DFT results

r2SCAN meta-GGA gives Mg on Hf's site next to Sr on Hf's site in HfO2 (space group Pca21) (remark: the host may rearrange around Mg_Hf–Sr_Hf(-2)) a binding energy Eb (energy cost of separating the pair) for Mg_Hf′′ + Sr_Hf× ⇌ (Mg_Hf–Sr_Hf)′′ of 1.19 eV. r²SCAN+rVV10 predicts that the (001) surface of Ca3MgTe4 (space group P4/mmm) (ending in CaTe over CaTe and MgTe, from the bulk band edges) has a surface ionization energy of 4.69 eV. r2SCAN meta-GGA predicts that Zr3PO (space group R-3) (R-3 order with 62% unlike pairs) has an electronic density of states near the Fermi level (within about 0.4 eV) of 0.510 states/eV per atom and an energy difference ΔE with respect to the R-3 arrangement having 25% dissimilar-atom pairs of 44.34 meV per atom. r²SCAN + spin-orbit coupling gives Hf2MnCo3 (space group P63/mmc) a Co orbital moment for magnetization along the c axis of 0.102 μB and a cobalt orbital moment m_orb for S ∥ a of 0.089 μB. r2SCAN meta-GGA gives intermetallic YCuAl2 (space group Cmcm, #63) an unscreened plasma frequency of 5.22 eV, a root mean square (RMS) electron velocity on the Fermi surface of 6.39 ×10⁵ m/s, a resistivity–mean free path product (ρλ) of 12.0 ×10⁻¹⁶ Ω m², a smallest intraband plasma frequency of 4.34 eV, a largest intraband plasma frequency of 5.89 eV and a ρ × λ (best axis) of 9.32 ×10⁻¹⁶ Ω m². r2SCAN meta-GGA gives intermetallic BaIr (space group P63/mmc, #194) a shear elastic modulus of 21.2 GPa, a modulus of elasticity of 57.2 GPa, a Poisson ratio (ν) of 0.35, a density of 9.03 g/cm^3, a bulk modulus B of 57.1 GPa and an AU of 4.0. r2SCAN meta-GGA gives intermetallic Ca3AuGa2 (space group Cmmm, #65) a reflectance at a wavelength of 450 nm of 49 %, a reflectance at a wavelength of 550 nm of 64 %, a reflectance at a wavelength of 633 nm of 68 % and a reflectance at a wavelength of 650 nm of 69 %. r2SCAN meta-GGA gives strontium gold germanide (SrAu6Ge) (space group R-3m, #166) a real relative permittivity (n² − k²) at 633 nm of -5.6 and an imaginary dielectric function ε2(633 nm) of 20. r2SCAN meta-GGA gives LaPd2SiP (space group I4mm, #107) a real relative permittivity (n² − k²) at 633 nm of 2.8 and an imaginary dielectric function ε2(633 nm) of 13. r²SCAN+U+rVV10 predicts that cesium calcium manganese chloride (Cs2CaMnCl6) (space group Fm-3m, #225) has an electric field gradient Vzz at Cs of 0.00 ×10²¹ V/m², an electric field gradient Vzz at Ca of 0.00 ×10²¹ V/m², an electric field gradient Vzz at Mn of 0.00 ×10²¹ V/m², an electric field gradient Vzz at Cl of 6.64 ×10²¹ V/m², a Cl-site field-gradient asymmetry parameter of 0.00 and an absolute value of eQV_zz/h at the chlorine nucleus of 13.1 MHz. r²SCAN+rVV10 predicts that lithium molybdenum sulfide (LiMoS2) (space group P-1, #2) has a bulk modulus B of 91 GPa. HSE06 hybrid DFT predicts that Cs4PoO4 (space group P-1, #2) has a calculated smallest direct band-gap energy Eg,dir of 3.27 eV, a calculated Eg (with SOC) of 3.16 eV and a calculated spin-orbit-corrected direct band-gap energy of 3.18 eV.